Computed values

- orthorhombic La2AuGa3 in Fmmm, no. 69: r2SCAN average interband ε₂ between 800 and 2500 nm 31